Calculated properties

Mg5O8Zn3 (space group R3m, no. 160)
functional: MACE-MPA-0 (machine-learned potential)
volume of the conventional unit cell (hexagonal axes): 475.7 Å³
number of formula units Z: 3
volume per atom: 9.909 Å³

CuS (copper(II) sulfide) (space group F-43m, no. 216)
functional: r²SCAN
volume of the conventional unit cell: 137.8 Å³
number of atoms in the cell: 8

ZnAlPSe (space group R3m)
functional: r²SCAN
volume of the conventional unit cell (hexagonal axes): 257.9 Å³
number of atoms in the cell: 12
volume per atom: 21.49 Å³

C4Ca3N8Sn (space group R3m, no. 160)
functional: r²SCAN
volume of the conventional unit cell (hexagonal axes, Z = 3): 716.6 Å³

CoP2O6 (space group I4122)
functional: GGA-PBE
volume of the conventional unit cell (36 atoms): 1024 Å³

C22H18N2O2S4 (space group P21/c, no. 14)
functional: r2SCAN+D3(BJ)
volume of the conventional unit cell (96 atoms): 1042 Å³

Cr2O6SnZn (space group R3, no. 146)
functional: r2SCAN+U
volume of the conventional unit cell (hexagonal axes, 30 atoms): 314.7 Å³

Cr2H13Li4 (space group C2/m, no. 12)
functional: r²SCAN
volume of the conventional unit cell (38 atoms): 303.2 Å³

ZnTiO3 (space group P-1)
functional: r²SCAN
volume of the conventional unit cell: 141.1 Å³
number of formula units Z: 2
volume per atom: 14.11 Å³

Zn3CoTe5 (space group P21)
functional: r2SCAN+rVV10
volume of the conventional unit cell (72 atoms): 1899 Å³
volume per atom: 26.37 Å³

Ca5In (space group C2/m, no. 12)
functional: PET-OMat-S (machine-learned potential)
volume of the conventional unit cell: 452.3 Å³
number of atoms in the cell: 12

LiAsO2 (space group P4mm)
functional: PBE+D3(BJ)
volume of the conventional unit cell (Z = 1): 47.05 Å³

Ti3W2 (space group R-3m, no. 166)
functional: LAK
volume of the conventional unit cell (hexagonal axes, 15 atoms): 254.8 Å³
volume per atom: 16.98 Å³

CrIr3 (space group Pm-3m, no. 221)
functional: MACE-MPA-0 (machine-learned potential)
volume of the conventional unit cell (Z = 1): 56.03 Å³
volume per atom: 14.01 Å³

Bi14CsNi14Te4Y16 (space group Pm, no. 6)
functional: r2SCAN+rVV10
volume of the conventional unit cell (Z = 1): 1237 Å³

PdSb3Zr2 (space group P-4m2, no. 115)
functional: GGA-PBEsol
volume of the conventional unit cell (6 atoms): 130.7 Å³

Ge3S4Se2 (space group P-3m1, no. 164)
functional: rVV10
volume of the conventional unit cell: 193.5 Å³
number of atoms in the cell: 9

scheelite-type CaMoO4 (space group I41/a)
functional: PET-OMat-S (machine-learned potential)
volume of the conventional unit cell (24 atoms): 322.6 Å³

Ba2BiO6Sb (space group R-3, no. 148)
functional: r²SCAN
volume of the conventional unit cell (hexagonal axes, 30 atoms): 471.6 Å³

Cs2SrSnTe4 (space group I-42m)
functional: r²SCAN
volume of the conventional unit cell (16 atoms): 695.2 Å³

C4NiPr2 (space group Ibam, no. 72)
functional: GGA-PBE
volume of the conventional unit cell (Z = 4): 414.1 Å³
volume per atom: 14.79 Å³

Ge5OSe4 (space group P21/c)
functional: r²SCAN
volume of the conventional unit cell: 1851 Å³
number of formula units Z: 8

B2BaO8Si2 (space group Pnma, no. 62)
functional: r²SCAN
volume of the conventional unit cell (52 atoms): 606.8 Å³

Ge3Si5Ti4 (space group Cm, no. 8)
functional: GGA-PBEsol
volume of the conventional unit cell: 349.8 Å³
number of formula units Z: 2